Computed values

Y2Ag5Zn5 (space group Pmmm)
functional: r2SCAN meta-GGA
formation energy relative to the convex hull: 27 meV per atom
atomization energy per atom: 2.75 eV/atom
electronic density of states at the Fermi level N(E_F): 0.46 per eV per atom
band value of the electronic specific heat coefficient: 13.0 mJ/(mol K²)
crystallographic density D_x: 7.90 g/cm^3

Y5Zn2Se2 (space group Cmce)
functional: r2SCAN meta-GGA
formation energy relative to the convex hull: 78 meV per atom
atomization energy per atom: 4.20 eV/atom
electronic density of states at the Fermi level N(E_F): 0.69 per eV per atom
band value of the electronic specific heat coefficient: 14.58 mJ/(mol K²)
crystallographic density D_x: 5.56 g/cm^3

tetragonal Mg2Rh2AgZn5 (space group P4/mbm)
functional: r2SCAN meta-GGA
formation energy relative to the convex hull: 82 meV per atom
atomization energy per atom: 2.74 eV/atom
electronic density of states at the Fermi level N(E_F): 0.31 per eV per atom
band value of the electronic specific heat coefficient: 7.4 mJ/(mol K²)
crystallographic density D_x: 7.22 g/cm^3

monoclinic BaAg3Bi2 (space group C2/m)
functional: r2SCAN+rVV10
formation energy relative to the convex hull: 66 meV per atom
atomization energy per atom: 3.15 eV/atom
electronic density of states at the Fermi level N(E_F): 0.28 per eV per atom
band value of the electronic specific heat coefficient: 3.96 mJ/(mol K²)
crystallographic density D_x: 8.94 g/cm^3
formation enthalpy with spin-orbit coupling: -0.335 eV/atom